Calculated properties

## Cr1 Mo1 V2 in #216
PET-OMat-S (machine-learned potential) results
lowest zone-center optical phonon frequency (negative if imaginary): 234.9 1/cm

## Ba1 Mg3 Pt1 in #221
r2SCAN results
remark: metallic, and in good metals electrons carry most of the heat
Pugh's ratio B/G: 2.05
longitudinal wave velocity: 3.90 km/s
transverse wave speed c_T: 2.12 km/s
mean acoustic wave velocity: 2.37 km/s
Debye temperature (Θ_D): 234 K
minimum lattice thermal conductivity: 0.50 W m⁻¹ K⁻¹

## Bi1 Ce3 Cl4 O4 in #25
HSE06 results
calculated E_g^dir: 3.28 eV

## scheelite ScVO₄
r2SCAN results
average LO phonon energy: 78 meV

## Hf1 Mn1 Ti1 in #38
r2SCAN results
Drude plasma frequency: 1.38 eV
v_F,rms: 1.11 ×10⁵ m/s
ρ_0 × λ: 32.2 ×10⁻¹⁶ Ω m²
plasma frequency along the direction where it is lowest: 1.34 eV
largest intraband plasma frequency: 1.41 eV
resistivity–mean free path product along the best axis: 30.6 ×10⁻¹⁶ Ω m²

## Cu1 Ni2 Ti1 in #59
r2SCAN results
Ni quadrupolar coupling magnitude: 2.91 MHz
highest NQR transition frequency for Ni: 1.49 MHz
zz component of the Cu electric-field-gradient tensor in its principal axis system: 4.32 ×10²¹ V/m²
Cu quadrupolar asymmetry parameter η_Q: 0.13
Cu quadrupolar coupling magnitude: 23.0 MHz
highest NQR transition frequency for Cu: 11.5 MHz

## F6 Rb2 Ti1 in #186, conduction electrons
r2SCAN + spin-orbit coupling results
remark: The electrons are so heavy that they may hop rather than move in bands, which the calculation assumes
S (300 K, doping 1e+18 cm⁻³): -898 μV K⁻¹
S (300 K, doping 1e+19 cm⁻³): -699 μV K⁻¹
S (300 K, doping 1e+20 cm⁻³): -501 μV K⁻¹
S (300 K, doping 1e+21 cm⁻³): -301 μV K⁻¹

## Au1 Ba1 Mg2 in #63
r2SCAN results
bulk modulus: 32 GPa

## Mg1 O3 Si1 in #72
PBEsol results
lowest zone-center optical phonon frequency (negative if imaginary): 17.97 1/cm

## Hg1 Mg3 O4 in #65, 300 K
r2SCAN results
third-order anharmonic force in classically sampled thermal configurations as a percent of the harmonic force: 16
% of heat-carrying phonon scattering from 4ph processes: 13
percentage of lattice thermal conductivity from wave-like tunnelling: 19

## Cd2 Mg1 S1 Se2 in #36, 300 K
r2SCAN+rVV10 results
intragranular κ_lat along the a axis (grain size 100 nm): 1.8 W m⁻¹ K⁻¹
phonon thermal conductivity in the b direction inside one 100 nm grain: 2.0 W m⁻¹ K⁻¹
κ_L along c in a single 100 nm grain: 2.2 W m⁻¹ K⁻¹

## Ca4 La1 Mg5 in #123
r2SCAN results
volume per atom: 32 Å^3/atom

## As3 Ga7 N2 P2 in #160
SCAN+rVV10 results
volume per atom: 19 Å^3/atom

## film of cubic zinc sulfide (100) on t-ZrO₂(100)
r2SCAN+rVV10 results
interfacial work of separation: 1.21 J/m²
minimum interfacial distance: 1.94 Å
dipole potential step across the interface: 1.30 eV

## Ga1 Ni3 Te2 in #194
r2SCAN+rVV10 results
net spin moment: 0.0 Bohr magnetons per atom

## Ag1 Ca2 F6 in #2
r2SCAN and HSE06 results
total (electronic + ionic) dielectric constant: 7

## Ge1 Pd1 Pt1 in #186
optB88-vdW results
formation enthalpy: -0.4 eV/atom

## Mg6 Mn1 O8 Zn1 in #123
r2SCAN+U results
rate of change of the band gap with pressure: 19.2 meV/GPa
calculated V(dE_g/dV): -3.22 eV
d(log moment)/d(log volume): 0.08
bulk modulus B: 168 GPa

## Bi2 Br1 O4 Tm1 in #123, positive charge carriers (holes)
HSE06 results
S (600 K, doping 1e+18 cm⁻³): 662 μV K⁻¹
S (600 K, doping 1e+19 cm⁻³): 464 μV K⁻¹
S (600 K, doping 1e+20 cm⁻³): 272 μV K⁻¹
S (600 K, doping 1e+21 cm⁻³): 118 μV K⁻¹

## Ag1 Al1 Ca2 in #11
r2SCAN results
interband imaginary permittivity ε″ at 3 eV: 3.4
interband imaginary permittivity ε″ at 5 eV: 3.4

## Sr3GeO5 in P4/ncc, at 300 K
r2SCAN results
median free path ℓ of the phonons that carry heat: 9.6 nm
median heat-carrier speed: 2.2 km/s
median relaxation time of heat-carrying phonons: 4.7 ps

## Ag1 Ba1 La1 S2 Se1 in #63, conduction electrons
r2SCAN + spin-orbit coupling results
S (300 K, doping 1e+18 cm⁻³): -496 μV K⁻¹
S (300 K, doping 1e+19 cm⁻³): -300 μV K⁻¹
S (300 K, doping 1e+20 cm⁻³): -124 μV K⁻¹
S (300 K, doping 1e+21 cm⁻³): -30 μV K⁻¹

## As2 O9 Te2 in #9
r2SCAN results
remark: without LO-TO splitting
highest optical phonon frequency at Γ: 899 1/cm

## Li6Mn5Fe(BO3)6 in Pm
r2SCAN+U results
formation enthalpy: -2.4 eV/atom

## Ba2 Ir1 Pd1 Sr6 in #225
r2SCAN results
magnitude of the Ba spin magnetic moment with spin-orbit coupling: 0.16 Bohr magnetons
net spin magnetic moment including spin–orbit interaction: 1.33 μB per formula unit

## Ba1 Ge1 O6 Os1 in #149
rSCAN results
calculated VBM–CBM gap: 0.2 eV

## Au2 La1 O1 in #129
r2SCAN results
formation enthalpy: -1.7 eV/atom

## O5 Sb5 Sm9 in #85
r2SCAN results
unscreened Drude ħω_p: 2.19 eV
minimum unscreened ħω_p over polarizations: 1.07 eV
lowest plasmon energy: 1.02 eV
width of the transparent region above the plasmon frequency: 0.00 eV
fraction of incident sunlight absorbed by an opaque specimen: 66 %
fraction of daylight transmitted by a 10-nm-thick film: 41 %

## Np1 O8 Rb1 V2 in #12
r2SCAN+U results
magnitude of the Np spin magnetic moment with spin-orbit coupling: 1.62 Bohr magnetons
net spin magnetic moment including spin–orbit interaction: 1.88 μB per formula unit

## Cd1 Cu2 Ge1 Se2 Te2 in #5, Sb substituting for Ge
r2SCAN+rVV10 with HSE06 band edges results
(1+/0) charge transition level above the VBM: 0.50 eV
donor ionization energy (1+/0): 0.28 eV

## Ag2 S2 Sr1 in #164
r2SCAN results
CBM effective mass: 0.21 m0

## CeCoIn5 in P4/mmm
r2SCAN results
largest sphere-integrated spin magnetic moment: 1.06 Bohr magnetons